Simulation summary

r2SCAN predicts that orthorhombic YZr2 in Cmcm, #63 has an electrons per atom (filled shells, Y 4d) of 2.2, a band centre from the Fermi level (filled shells, Y 4d) of -1.06 eV, an electrons per atom (filled shells, Zr 4d) of 3.0 and a band centre from the Fermi level (filled shells, Zr 4d) of -1.23 eV. DD-RSH-CAM predicts that a Sb antisite on the Ag site (Sb_{Ag}) in orthorhombic Ag3SbSe4 in Pmn2_1, #31 (remark: further charges may be stable; From another starting structure this defect rearranged the whole cell, so a lower form exists, its energies are upper limits, and its levels may be wrong) has a transition level above valence band (+2/+1) of 1.02 eV, a transition level below conduction band (+2/+1) of 0.06 eV, a transition level above valence band (+1/0) of 1.06 eV and a transition level below conduction band (+1/0) of 0.01 eV. r2SCAN predicts that orthorhombic SrBiO2Cl in Cmcm, #63 (at 600 K) has a median free path (heat carriers) of 4.3 nm, a median speed (heat carriers) of 2.2 km/s and a median lifetime (heat carriers) of 2.6 ps. r2SCAN+rVV10 gives tetragonal LiLaCl4 in I4_1/a, #88 a mean Bader basin volume (Li) of 3.7 Å³, a mean Bader basin volume (La) of 19.9 Å³ and a mean Bader basin volume (Cl) of 30.6 Å³. r2SCAN predicts that La2YCo2B2N3 in I4/mmm has a reflectance (450 nm) of 36 %, a reflectance (550 nm) of 40 %, a reflectance (633 nm) of 41 % and a reflectance (650 nm) of 41 %. r2SCAN+rVV10 gives hexagonal Ru7B3(0001) on a hexagonal La(0001) substrate a work of separation of 4.04 J/m², a shortest distance across of 2.64 Å and a contact potential of 1.27 eV. r2SCAN+rVV10 predicts that triclinic C14H18Cu2N2O14 in P-1, #2 has a nearest neighbours (H–O) of 0.97 Å, a nearest neighbours (H–C) of 1.08 Å, a nearest neighbours (C–O) of 1.25 Å, a nearest neighbours (N–C) of 1.33 Å, a nearest neighbours (C–C) of 1.38 Å and a nearest neighbours (Cu–O) of 1.94 Å. r2SCAN gives CsRbV2N4 in F-43m (-1% uniaxial strain along [110]) a calculated smallest direct gap of 0.771 eV. r2SCAN gives monoclinic EuPS3 in P2_1/c, #14 an elastic constant (C44) of 27.5 GPa, an elastic constant (C55) of 24.1 GPa, an elastic constant (C66) of 19.6 GPa, an elastic constant (C15) of -1.8 GPa, an elastic constant (C25) of -0.1 GPa and an elastic constant (C35) of -0.5 GPa. HSE06 predicts that orthorhombic HfZr2Pt4Bi4 in Aem2, #39 has a calculated band gap of 0.77 eV. r2SCAN+U predicts that Sr3CoTi2O9 in P-3m1 has a quadrupole coupling size (Ti) of 0.726 MHz and a highest NQR line (Ti) of 0.155 MHz. PBEsol predicts that MnAl in Pm-3m (+1.6% biaxial strain in the (110) plane, other dimensions held) has a lowest optical phonon at the zone centre (negative if imaginary) of 318.6 cm⁻¹. MACE-MPA-0+D3(BJ) (machine-learned potential) predicts that orthorhombic Sc2WN4 in Fddd, #70 has a volume of 12.9 Å³ per atom. r2SCAN predicts that rhombohedral NiCu2Ga5 in R-3m, #166 has a volume of 14.8 Å³ per atom. r2SCAN predicts that rhombohedral Y4Cu2ZnAl in R-3m, #166 has a nearest neighbours (Y–Zn) of 3.01 Å, a nearest neighbours (Y–Cu) of 3.02 Å and a nearest neighbours (Y–Al) of 3.09 Å. HSE06 predicts that hexagonal Ti3Ir2PdAl3 in P-62m, #189 has a lowest optical phonon at the zone centre (negative if imaginary) of 101.5 cm⁻¹.